First-principles data

Task: estimate the r2SCAN+rVV10 result for PrGdH2Br4 (space group P-6m2).
Answer: net moment without the 4f moments of Pr 0.00 μB per formula unit